When CsAgC2 [P4/mmm, no. 123] is calculated with HLE16 (remark: doubtful), the hole mass (harmonic mean over directions) is 1.532 m_e.

We ran r2SCAN+D3(BJ) on Na2SiTeO6 [R3] (remark: doubtful) and found that its hole mass (harmonic mean over directions) is 5.514 m_e.

We ran LDA (VWN) on cubic CaSiO3 perovskite [Pm-3m] (-4.5% uniaxial strain along [001], other dimensions held) and found that its hole mass (harmonic mean over directions) is 0.862 m_e.

When Pb2SnI6 [C2/m, no. 12] is calculated with r2SCAN+rVV10, the hole mass (harmonic mean over directions) is 1.402 m_e.

We ran HSEsol on NaCaCdSb [F-43m] (remark: doubtful: the gap is so narrow that the bands may be inverted) and found that its hole mass (harmonic mean over directions) is 0.330 m_e.

We ran LAK on TlPbI3 [Cmcm, no. 63] (remark: doubtful) and found that its hole mass (harmonic mean over directions) is 0.763 m_e.

When V2O5 [Pbam, no. 55] is calculated with PBEsol (remark: doubtful: it relaxed to a cell whose proportions differ from the given one's by over 8%), the hole mass (harmonic mean over directions) is 2.708 m_e.

We ran HSE06+D3(BJ) on C18H16S2 [P21/c] (at 1.5 GPa) (remark: doubtful) and found that its hole mass (harmonic mean over directions) is 3.002 m_e.

We ran r²SCAN on Mg4ZnSSe4 [P1, no. 1] (-3% strain along [001], no Poisson relaxation) and found that its hole mass (harmonic mean over directions) is 0.578 m_e, its energy relative to the unstrained cell is 6.379 meV/atom and its uniaxial stress, positive in tension is -2.728 GPa.

When V2OH2F2 [C2/c, no. 15] (under +3.6% shear between [010] and [001]) is calculated with HSE06 (remark: doubtful), the hole mass (harmonic mean over directions) is 4.404 m_e.

When C7H8S [P21] (+1.2% biaxial strain in the (010) plane) is calculated with r2SCAN+D4, the hole mass (harmonic mean over directions) is 5.253 m_e.

When Sr2CPNIBr [Pm, no. 6] is calculated with PBEsol (remark: doubtful), the hole mass (harmonic mean over directions) is 1.376 m_e.

When C5FeSe5 [C2/c] is calculated with r²SCAN, the hole mass (harmonic mean over directions) is 1.186 m_e.

We ran r²SCAN on Cd2TaN3 [C2/m] (+1.6% uniaxial strain along [100]) (remark: doubtful) and found that its hole mass (harmonic mean over directions) is 0.692 m_e.

When C4H8N10O8 [P-1, no. 2] (at p = 1 GPa) is calculated with SOGGA (remark: doubtful), the hole mass (harmonic mean over directions) is 5.213 m_e.

When La4SeS3At4 [Cm, no. 8] is calculated with LDA, the hole mass (harmonic mean over directions) is 0.634 m_e.

When Ba2ZnAsSb [P2_1/m, no. 11] is calculated with HLE17, the hole mass (harmonic mean over directions) is 0.264 m_e.

When RbKBr2F2 [Cmcm, no. 63] is calculated with HSE06, the hole mass (harmonic mean over directions) is 1.989 m_e, the shear modulus (Hill average) is 6.59 GPa, the Young's modulus (Hill average) is 17.79 GPa, the highest zone-centre vibration of the computed cell is 298.6 cm⁻¹, the energy of mixing from KBrF and RbBrF in the I4/mmm structure is 4.217 meV/atom and the Poisson's ratio (Hill average) is 0.350.

We ran r2SCAN+D3(BJ) on Na2SrOsO6 [Fm-3m, no. 225] (remark: doubtful) and found that its hole mass (harmonic mean over directions) is 2.827 m_e.

When RbYSeTe [R3m, no. 160] is calculated with r²SCAN, the hole mass (harmonic mean over directions) is 0.429 m_e.

When LuAuO2 [R-3m, no. 166] is calculated with vdW-DF-C09, the hole mass (harmonic mean over directions) is 0.485 m_e, the shear modulus (Hill average) is 25.28 GPa, the Young's modulus (Hill average) is 71.32 GPa, the elastic constant C11 is 185.7 GPa and the elastic constant C12 is 70.17 GPa.

When Cs2SnBr3ClI2 [Fmm2, no. 42] is calculated with rSCAN (remark: doubtful), the hole mass (harmonic mean over directions) is 1.102 m_e.

We ran rVV10 on Bi2SbAsSe2Te4 [Pm] (remark: doubtful: the gap is so narrow that the bands may be inverted) and found that its hole mass (harmonic mean over directions) is 0.202 m_e.

When PbCdSTe [P3m1, no. 156] is calculated with r²SCAN, the hole mass (harmonic mean over directions) is 0.455 m_e.

When Ga2AsP [Pmc21] (1 + 1 superlattice) is calculated with r2SCAN-L, the hole mass (harmonic mean over directions) is 0.209 m_e.

We ran PBEsol on SrTiN2O8 [C2/c, no. 15] ((100) in-plane biaxial strain of -2.4%) and found that its hole mass (harmonic mean over directions) is 1.464 m_e, its energy relative to the unstrained cell is 7.894 meV/atom and its mean in-plane stress, positive in tension is -4.246 GPa.

We ran r²SCAN on HgTl2Cl2 [I4/mmm, no. 139] and found that its hole mass (harmonic mean over directions) is 2.069 m_e.

We ran r²SCAN on TiAuAl [F-43m, no. 216] and found that its hole mass (harmonic mean over directions) is 1.630 m_e.

We ran mTASK on Ti2Ru3Sb2 [R3m, no. 160] and found that its hole mass (harmonic mean over directions) is 0.512 m_e.

We ran optB88-vdW on Fr2AgBiCl6 [Fm-3m, no. 225] and found that its hole mass (harmonic mean over directions) is 0.443 m_e.

When Rb2LaBiS4 [P2/m, no. 10] (at p = 1 GPa) is calculated with TASK, the hole mass (harmonic mean over directions) is 0.777 m_e.

When Mg2SnCdSe4 [C2/m] is calculated with MS1, the hole mass (harmonic mean over directions) is 0.470 m_e.